Simulation summary

| Compound | Symmetry | Case | Functional | Remark | Result |
|---|---|---|---|---|---|
| Fe4PdPtB4 | P4/m | - | rMS-RPBEl | - | density of states within about 0.4 eV of the Fermi level 0.570 states/eV per atom; spin polarisation near the Fermi level -28.01 %; largest spin moment on one atom 2.233 μB |
| CdSSeZn | P63mc | +2% (10-10) biaxial strain | PET-OMAD-S+D3(BJ) (machine-learned potential) | - | energy relative to the unstrained cell 5.308 meV/atom; mean in-plane stress, positive in tension 1.889 GPa |
| CrPt3(0001) | P63/mmc | slab thickness = 4.5 Å | PBEsol+DMFT | - | largest lasting moment of a d shell in the paramagnet 4.117 μB; largest instantaneous moment of a d shell 4.241 μB |
| CoNiPt2 | P4/mmm | - | DFT-r2SCAN | without LO-TO splitting | highest zone-center phonon 238 cm⁻¹ |
| Ca2YRh9 | R-3m | - | DFT-r2SCAN | - | electrons per atom (filled shells, Y 4d) 1.9; band centre from the Fermi level (filled shells, Y 4d) -2.47 eV; electrons per atom (filled shells, Rh 4d) 8.3; band centre from the Fermi level (filled shells, Rh 4d) -2.44 eV |
| Ba2C2Rh | P-3m1 | - | DFT-r2SCAN | - | unscreened plasma energy of free electrons 3.18 eV; least unscreened plasma energy over polarisations 2.24 eV; lowest plasmon 1.15 eV; width of clear window above plasmon 0.00 eV; sunlight absorbed by an opaque piece 64 %; daylight through a 10 nm film 42 % |
| CoIr2Ga3 | P4/mmm | 193Ir Mössbauer spectrum | DFT-r2SCAN | - | isomer shift against Ir metal (Ir) -1.07 mm/s |
| α-Al2O3 | R-3c | Fe on Al's site | DFT-HSE06 | - | transition level above valence band (+2/+1) 0.42 eV; transition level below conduction band (+2/+1) 7.68 eV; transition level above valence band (+1/0) 0.99 eV; transition level below conduction band (+1/0) 7.10 eV; transition level above valence band (0/-1) 4.14 eV; transition level below conduction band (0/-1) 3.95 eV |
| 3R-copper(I) aluminate | - | substitutional Fe on the Al site (Fe_{Al}), site fraction 1/16 | r²SCAN+rVV10 | - | net spin moment of the cell 5 μB; largest spin moment on one atom 3.995 μB |
| HgF2 (mercury(II) fluoride) | P42/mnm | - | DFT-r2SCAN | - | magnetic moment 0.00 μB per atom |
| SnZn11 | I41/amd | - | DFT-r2SCAN | - | plasma frequency 5.06 eV; rms Fermi velocity 8.20 ×10⁵ m/s; resistivity times mean free path 17.6 ×10⁻¹⁶ Ω m²; lowest plasma frequency 4.92 eV; highest plasma frequency 5.34 eV; resistivity times mean free path along best axis 16.2 ×10⁻¹⁶ Ω m² |
| In2(C2O4)(SeO3)2·4H2O(010) | P-1 | H-terminated, with O beneath | r²SCAN+rVV10 | - | outer atoms move out from slab middle (H) -1.02 Å |
| Pd(NO3)2 (palladium dinitrate) | P21/c | (100) slab, terminated by half a plane of O, with O beneath, from the bulk band edges | DFT-HSE06 | - | surface electron affinity 4.78 eV |
| AgCdInSe3 | Cm | substitutional Y on the Cd site (Y_{Cd}), growth conditions giving the lowest defect formation energy | r²SCAN+rVV10 with HSE06 band edges | - | formation energy with Fermi level in mid gap 1.11 eV |
| K3TaSeTe3 | R3m | - | MACE-MPA-0 (machine-learned potential) | - | lowest optical phonon at the zone centre (negative if imaginary) 44.95 cm⁻¹ |
| Cu2Zn5Ga12 | C2/m | - | DFT-r2SCAN | - | resistivity times mean free path along worst axis 17.2 ×10⁻¹⁶ Ω m² |
| Sc(10-10) contact to 1L TiS3 | - | - | r²SCAN+rVV10 | the sheet didn't stay whole | unrelaxed work of separation 4.445 J/m²; work function of the contact 3.722 eV; change of vacuum level on adding the sheet 1.149 eV |
| Li3Ni4O8 | C2/m | - | r²SCAN+U | - | other spins edge below the valence band top 0.00 eV; other spins edge above the conduction band bottom 0.40 eV |
| NaAlTe2 | I-42d | on the lattice of AgAlTe2 | MN12-SX | - | theoretical band gap 3.25 eV |
| γ-tantalum oxynitride | - | 300 K | DFT-r2SCAN | - | median free path (heat carriers) 45 nm; median speed (heat carriers) 2.8 km/s; median lifetime (heat carriers) 13 ps |
| Cu5GeZn | Cmmm | - | DFT-r2SCAN | - | electrons per atom (filled shells, Cu 3d) 9.8; band centre from the Fermi level (filled shells, Cu 3d) -3.30 eV; electrons per atom (filled shells, Zn 3d) 10; band centre from the Fermi level (filled shells, Zn 3d) -7.64 eV; electrons per atom (filled shells, Ge 4s) 1.6; band centre from the Fermi level (filled shells, Ge 4s) -9.04 eV |
| AsBa4BiO | I4mm | - | HSE06 with spin–orbit coupling | - | undoped carriers of each sign (600 K) 1.8e+16 per cm³; undoped carriers of each sign (900 K) 3.7e+17 per cm³ |
| NaSrRhF6 | P312 | La substituting for Sr, 16.7% La | DFT-r2SCAN | - | lattice constant a 5.507 Å; lattice constant c 5.177 Å; mean distance from the doped site to its 6 nearest neighbours 2.353 Å; change in volume per atom 0.253 % |
| Al5InSb6 | P3m1 | - | DFT-r2SCAN | without LO-TO splitting | highest zone-center phonon 329 cm⁻¹ |